Simulation summary

r²SCAN with HSE06 band edges gives an interstitial H atom in Li4UO5 (space group I4/m, tetragonal) (at the defect's most favorable μ limit) a formation energy (charge +1, Fermi level at VBM) of -1.58 eV and a formation energy (charge 0, Fermi level at VBM) of 1.04 eV.